orthorhombic P1 Ru5 V2 [Pbam], 99Ru nuclear gamma resonance (NGR) spectrum | DFT-r2SCAN | mean isomer shift δ with respect to metallic ruthenium -0.14 mm/s
tetragonal Ga1 Ge4 Ru5 [P4/mmm], 99Ru nuclear gamma resonance (NGR) spectrum | DFT-r2SCAN | mean isomer shift δ with respect to metallic ruthenium -0.63 mm/s
tetragonal Ca2 Rh1 Ru3 Si4 [P4̄m2], 99Ru nuclear gamma resonance (NGR) spectrum | DFT-r2SCAN | mean isomer shift δ with respect to metallic ruthenium -0.31 mm/s
Ru4RhGa5 [P4/mmm], 99Ru Mössbauer spectrum | DFT-r2SCAN | mean isomer shift δ with respect to metallic ruthenium -0.59 mm/s
orthorhombic Ru5 Ta1 V6 [Immm], 99Ru nuclear gamma resonance (NGR) spectrum | DFT-r2SCAN | mean isomer shift δ with respect to metallic ruthenium 0.09 mm/s
monoclinic BiCm₃Ru₄O₁₄ [C2], 99Ru nuclear gamma resonance (NGR) spectrum | DFT-r2SCAN | mean isomer shift δ with respect to metallic ruthenium -0.31 mm/s
rhombohedral In2 Nb2 Ru3 [R3̄m], 99Ru nuclear gamma resonance (NGR) spectrum | DFT-r2SCAN | mean isomer shift δ with respect to metallic ruthenium -0.20 mm/s